PBEsol gives ordered Sc<sub>0.5</sub>In<sub>0.5</sub>N (space group P3m1, No. 156) a cell volume V (12 atoms) of 174.2 Å³. MACE-MPA-0 (machine-learned potential) predicts that Pd<sub>2</sub>Sn<sub>3</sub> intermetallic (space group P-3m1, No. 164) has a cell volume V of 109.7 Å³ and a number of formula units Z of 1. r2SCAN+U gives Cu2O(SO4) (space group C2/c) a cell volume V of 345.3 Å³ and a number of formula units Z of 4. r2SCAN gives TmPd2Si (space group Pnma) a cell volume V (Z = 4) of 272.3 Å³. r2SCAN gives VMn<sub>2</sub>Sb<sub>3</sub> (vanadium manganese antimonide) (space group P6<sub>3</sub>22, No. 182) a cell volume V of 258.8 Å³ and a number of atoms in the cell of 12. r2SCAN predicts that Ca<sub>2</sub>SeF<sub>2</sub> (space group I4/mmm, No. 139) has a cell volume V of 174.8 Å³ and a number of formula units Z of 2. r2SCAN predicts that Ag4PdCu3 (space group C2/m) has a cell volume V (Z = 2) of 239.3 Å³ and a volume per atom of 14.96 Å³. PBE+D4 gives antifluorite dilithium selenide (space group Fm-3m, No. 225) a cell volume V of 209.6 Å³, a number of formula units Z of 4 and a volume per atom of 17.46 Å³. r2SCAN+rVV10 predicts that Mg<sub>2</sub>RuH<sub>6</sub> (magnesium ruthenium hydride) (space group R-3, No. 148) has a cell volume V (hexagonal axes, 27 atoms) of 215.5 Å³. r2SCAN gives c-boron monophosphide a cell volume V (Z = 4) of 93.08 Å³. r2SCAN gives K2MgSiS4 (space group I-42m) a cell volume V (16 atoms) of 375.6 Å³ and a volume per atom of 23.47 Å³. r2SCAN gives Nd3B2N3 (space group Cmmm) a cell volume V (16 atoms) of 229.4 Å³. PBEsol gives Au<sub>2</sub>SiSe<sub>3</sub> (space group Cmc2<sub>1</sub>, No. 36) a cell volume V (24 atoms) of 608.3 Å³. r2SCAN+rVV10 gives KAg<sub>2</sub>AsSe<sub>3</sub>S (space group Cm, No. 8) a cell volume V of 406.9 Å³, a number of formula units Z of 2 and a volume per atom of 25.43 Å³. r2SCAN predicts that LaNi<sub>3</sub>Rh<sub>2</sub> intermetallic (space group Cmmm, No. 65) has a cell volume V of 183.0 Å³ and a number of formula units Z of 2. r2SCAN0 gives chalcopyrite AGS a cell volume V of 343.0 Å³ and a number of atoms in the cell of 16. SevenNet-0 (machine-learned potential) gives Mo<sub>2</sub>CoNi intermetallic (space group Pmmm, No. 47) a cell volume V of 52.60 Å³, a number of formula units Z of 1 and a volume per atom of 13.15 Å³. rVV10 predicts that C<sub>4</sub>O<sub>6</sub> (space group P2<sub>1</sub>/c, No. 14) has a cell volume V of 222.8 Å³, a number of formula units Z of 2 and a volume per atom of 11.14 Å³. r2SCAN predicts that Sn<sub>3</sub>Sb<sub>2</sub>As (space group I4/mmm, No. 139) has a cell volume V of 327.1 Å³ and a number of formula units Z of 2. PBE predicts that LiFePO4 (space group Pnma) has a cell volume V (28 atoms) of 297.6 Å³ and a volume per atom of 10.63 Å³. rSCAN gives LiRhAl<sub>2</sub> intermetallic (space group Fm-3m, No. 225) a cell volume V of 216.7 Å³ and a number of atoms in the cell of 16. SCAN+rVV10 gives Zn<sub>2</sub>SnSeS<sub>3</sub> (space group Cm, No. 8) a cell volume V (14 atoms) of 318.6 Å³. PET-OMat-S (machine-learned potential) predicts that AlGa<sub>3</sub>S<sub>4</sub>Se<sub>2</sub> (space group Cm, No. 8) has a cell volume V of 514.4 Å³ and a number of atoms in the cell of 20. r2SCAN gives Sc<sub>2</sub>TeSe (space group R3m, No. 160) a cell volume V (hexagonal axes) of 273.2 Å³ and a number of formula units Z of 3. r2SCAN gives Nb<sub>2</sub>Ti<sub>2</sub>CN<sub>2</sub> (space group Imm2, No. 44) a cell volume V of 162.9 Å³, a number of atoms in the cell of 14 and a volume per atom of 11.63 Å³. r2SCAN gives B$_8$Cr$_2$NdSc (space group Amm2) a cell volume V of 235.2 Å³ and a number of atoms in the cell of 24. PBE+D3(BJ) predicts that FeNbSe<sub>4</sub> (iron niobium selenide) (space group Cm, No. 8) has a cell volume V of 235.4 Å³ and a number of atoms in the cell of 12. PBEsol gives BaIn<sub>2</sub>Se<sub>2</sub>Te<sub>2</sub> (space group Cccm, No. 66) a cell volume V (28 atoms) of 949.3 Å³. MACE-MPA-0 (machine-learned potential) gives Rb2CoF6 (space group Fm-3m) a cell volume V of 663.5 Å³ and a number of atoms in the cell of 36. r2SCAN+rVV10 gives CsZr<sub>4</sub>N<sub>5</sub> (cesium zirconium nitride) (space group P-6m2, No. 187) a cell volume V (10 atoms) of 141.7 Å³. SevenNet-l3i5 (machine-learned potential) predicts that Sc<sub>2</sub>MnCuGe<sub>4</sub> (scandium manganese copper germanide) (space group Amm2, No. 38) has a cell volume V of 260.5 Å³, a number of formula units Z of 2 and a volume per atom of 16.28 Å³. r2SCAN+U gives MnTi<sub>3</sub>O<sub>6</sub> (manganese titanium oxide) (space group C2/c, No. 15) a cell volume V (Z = 8) of 884.0 Å³.